Calculated properties

HgAsO₃ in P-31m by r2SCAN+rVV10 -> density 6.91 g/cm^3, signed distance to the hull of all other phases (positive above) -8 meV/atom, cohesive energy of the solid 3.56 eV per atom
HgSb₂O₆ in P-31m by r2SCAN meta-GGA -> density 7.50 g/cm^3, signed distance to the hull of all other phases (positive above) -11 meV/atom, cohesive energy of the solid 3.79 eV per atom
BaPb₂IF₅ in P4/nmm by r2SCAN meta-GGA -> density 7.02 g/cm^3, signed distance to the hull of all other phases (positive above) -34 meV/atom, cohesive energy of the solid 4.32 eV per atom
Tl₂Se₃Cl₂ in C2 by r2SCAN+rVV10 -> density 5.75 g/cm^3, cohesive energy of the solid 2.87 eV per atom